crystal & symmetry & case & experiment & theory & result \\
\hline
TaNb$_2$ & Cmmm, #65 & - & - & GGA-PBEsol & lowest zone-center optical phonon frequency (negative if imaginary) 98.04 cm^-1; electron-phonon coupling constant λ 1.159; electronic mean free path at T = 300 K 2.752 nm \\
In$_4$Ga$_2$As$_3$Sb$_3$ & P3m1, #156 & - & - & GGA-PBEsol & lowest zone-center optical phonon frequency (negative if imaginary) 23.89 cm^-1 \\
MoNiSn & P6$_3$/mmc, #194 & - & - & GGA-PBEsol & lowest zone-center optical phonon frequency (negative if imaginary) 89.55 cm^-1; ρ$_{ph}$(300 K) in the ab plane 40.80 μΩ-cm; phonon-limited resistivity along the c axis at 300 K 40.93 μΩ-cm; electron-phonon coupling constant λ 0.520; electronic mean free path at T = 300 K 2.632 nm \\
NiTa$_2$F$_{12}$ & P$\bar{1}$, #2 & - & - & rVV10 & lowest zone-center optical phonon frequency (negative if imaginary) 65.03 cm^-1 \\
Pd2Au2Zn & I4/mmm & - & - & PET-OMat-S (machine-learned potential) & lowest zone-center optical phonon frequency (negative if imaginary) 66.63 cm^-1 \\
scheelite-type lead tungstate & - & initial space group I41/a & electronic permittivity 4.3 (single crystal, in the basal plane, 293 K, infrared reflectivity oscillator fit), refractive index 2.2 (at emission maximum, 420-425 nm), size of the birefringence 0.08 (stolzite, at 589 nm) & r²SCAN & lowest zone-center optical phonon frequency (negative if imaginary) 59.14 cm^-1; ⟨ε$_∞$⟩ 4.566; zero-frequency electronic refractive index (directional average) 2.137; extraordinary minus ordinary refractive index -0.062 \\
CrB-type niobium monoboride & - & +1.5% [001]/[010] shear strain & - & PET-OMAD-S (machine-learned potential) & lowest zone-center optical phonon frequency (negative if imaginary) 199.9 cm^-1 \\
CaZn2SiAs & I4mm & - & - & PET-OMat-S (machine-learned potential) & lowest zone-center optical phonon frequency (negative if imaginary) 58.18 cm^-1 \\